Co₂Sc₃ (P3̄m1) | r²SCAN | L* (CIELAB colour) 77 | CIE 1976 a* coordinate -1 | yellowness (b*) 3 | CIELAB chroma 3
SnK₈Sb₄ (Fd3̄m) | r2SCAN+rVV10 | C11 23.8 GPa | C12 11.4 GPa | C44 10.5 GPa
PdAuSn6 (C2/m) | r²SCAN | mean Bader charge on palladium atoms -0.85 e | mean Bader charge on gold atoms -1.00 e | mean Bader charge on tin atoms 0.31 e
La₃BSe₆ (Cmc2₁) | r2SCAN+rVV10 | energy offset between the first and second valence bands 0.09 eV
LiBSiS₄ (I4̄) | PBEsol | hole eff. mass (directional harmonic avg.) 0.614 m_0 | shear modulus (VRH average) 24.95 GPa | E_VRH 63.87 GPa | stiffness matrix element C11 82.72 GPa | stiffness matrix element C12 17.65 GPa
C₆H₈KN₅O₂ (C2/c) | r2SCAN+rVV10 | C11 21.2 GPa | C12 13.1 GPa | C13 12.3 GPa | C22 52.2 GPa | C23 12.9 GPa | C33 21.1 GPa
AgAlTe₂(101)/Si(110) | r2SCAN+rVV10 | W_sep 1.36 J/m2 | closest atomic contact across the interface 2.44 Å | interface dipole Δ 0.137 eV
K2ZnTe2 (Ibam), at 300 K | r2SCAN+rVV10 | 50% quantile of the κL-weighted phonon frequency distribution 26 cm^-1 | 90% quantile of the κL-weighted phonon frequency distribution 74 cm^-1
La4AuSn8 (Pmm2) | r²SCAN | formation enthalpy -0.71 eV/atom
CaNb(PO4)2 (C2/m) | r²SCAN | mean atomic spin moment of niobium including its induced spin density 1 Bohr magnetons
C6H12CaO12S2 (P-1) | r2SCAN+rVV10 | bulk/shear modulus ratio 2.70 | longitudinal acoustic velocity 4.32 km s⁻¹ | S-wave velocity VS 2.15 km s⁻¹ | vm 2.41 km s⁻¹ | Debye temp. 330 K | minimal lattice thermal conductivity (k_min) 1.0 W m⁻¹ K⁻¹
Pd₂Ba₃ (P3̄m1), (0001) slab | r²SCAN | work function φ 2.33 eV
Sn₂Zr₂S₇Se (Cm) | r²SCAN | hole eff. mass (directional harmonic avg.) 0.726 m_0
NpIn₂Br₄F₂ (C2/m) | r2SCAN+rVV10 | total magnetic moment per atom 0.33 Bohr magnetons per atom
IrRh₄Y₅ (P4/mmm) | r²SCAN | optical absorption per unit volume of a small spherical particle in water between 400 and 700 nm 24 μm²/μm³ | optical absorption per unit volume of a small spherical particle in water between 700 and 1350 nm 5.5 μm²/μm³
SnPdY (P6̄2m) | r²SCAN | ε″ (interband, 3 eV) 17 | ε″ (interband, 5 eV) 7.2